{"formula": "Dy2CBr2", "sg": "R-3m", "xc": "optB86b-vdW", "exfoliation energy [meV Å⁻²]": 18.5}
{"formula": "Cr2CCl2", "sg": "P-3m1", "xc": "r2SCAN+rVV10", "exfoliation energy [meV Å⁻²]": 19.1}
{"formula": "V2O5", "sg": "C2/m", "xc": "r2SCAN+rVV10", "exfoliation energy [meV Å⁻²]": 12.6}
{"formula": "HfTe5", "sg": "Cmcm", "xc": "r2SCAN+rVV10", "exfoliation energy [meV Å⁻²]": 16.5, "ionisation energy of a free-standing layer [eV]": 4.44, "total magnetic moment per area of an isolated single layer [μB per nm²]": 0, "computed bulk-to-monolayer band-gap widening [eV]": 0.00, "vacuum level difference across the freestanding monolayer [eV]": 0.00}
{"formula": "PoTe2", "sg": "P-3m1", "xc": "vdW-DF-cx", "exfoliation energy [meV Å⁻²]": 27.0}
{"formula": "TlBiO2", "sg": "P4/nmm", "xc": "r2SCAN+rVV10", "exfoliation energy [meV Å⁻²]": 22.4}
{"formula": "hexagonal Ge2Sb2Te5", "sg": "P-3m1", "xc": "r2SCAN+D4", "exfoliation energy [meV Å⁻²]": 15.9}
{"formula": "orthorhombic Te2SO7", "sg": "Pmn2_1, orthorhombic", "xc": "r2SCAN+rVV10", "exfoliation energy [meV Å⁻²]": 45.6}
{"formula": "Mg2Al2Se3S2", "sg": "P-3m1", "xc": "r2SCAN+rVV10", "exfoliation energy [meV Å⁻²]": 14.5, "ionisation energy of a free-standing layer [eV]": 5.07, "total magnetic moment per area of an isolated single layer [μB per nm²]": 0, "computed smallest direct bandgap minus fundamental bandgap of an isolated layer [eV]": 0.10, "computed bulk-to-monolayer band-gap widening [eV]": 0.09}
{"formula": "gamma-chromium(III) oxyhydroxide", "sg": "Cmc2_1, orthorhombic", "xc": "r2SCAN+U+rVV10", "exfoliation energy [meV Å⁻²]": 62.9}